DFT results

YAlWO6 (space group P-31c) | DFT (r2SCAN) | cell volume: 211.5 Å³ | number of formula units Z: 2
Ti-Nb compound TiNb₅ (space group Cmmm, #65) | DFT (PBEsol) | cell volume: 207.8 Å³ | number of atoms in the cell: 12
WMoN2 (space group Imm2) | DFT (PBE) | cell volume (8 atoms): 82.07 Å³ | volume per atom: 10.26 Å³
Al₂MoBO₆ (space group Pnma, #62) | r²SCAN+U | cell volume: 367.2 Å³ | number of formula units Z: 4
Li-Zn compound Li₅Zn₂ (space group R3̄m, #166) | DFT (r2SCAN) | cell volume (hexagonal axes, 21 atoms): 335.3 Å³
Ca-Zr-Pt-Ga compound CaZrPt₂Ga₂ (space group P3̄m1, #164) | DFT (r2SCAN) | cell volume (6 atoms): 117.0 Å³ | volume per atom: 19.50 Å³
C11H9Cl2NO5 (space group P-1) | r²SCAN+rVV10 | cell volume: 567.3 Å³ | number of formula units Z: 2
Ti₃Ta₁₈Nb₃Hg₅Cd (space group Cm, #8) | DFT (r2SCAN) | cell volume (60 atoms): 1112 Å³
barium copper oxide BaCu₂O₂ (space group I4/mmm, #139) | DFT (r2SCAN) | cell volume (Z = 2): 136.0 Å³ | volume per atom: 13.60 Å³
BaCoOSe (space group Cmcm, #63) | DFT (PBEsol) | cell volume: 315.4 Å³ | number of atoms in the cell: 16
Na2SiTe4 (space group P-1) | r²SCAN+rVV10 | cell volume: 479.8 Å³ | number of atoms in the cell: 14 | volume per atom: 34.27 Å³
francium lithium mercury sulfide FrLiHgS₂ (space group I4̄m2, #119) | DFT (r2SCAN) | cell volume: 267.7 Å³ | number of atoms in the cell: 10
Mo₃S₃Se₂Te (space group Cm, #8) | vdW-DF3-opt1 | cell volume (Z = 2): 357.0 Å³
vanadium boride V₃B₇ (space group C2/m, #12) | DFT (r2SCAN) | cell volume (Z = 4): 306.4 Å³
r-boron nitride | rVV10 | cell volume (hexagonal axes, 6 atoms): 54.49 Å³
In5Se6 (space group C2/m) | r²SCAN+rVV10 | cell volume: 553.1 Å³ | number of atoms in the cell: 22 | volume per atom: 25.14 Å³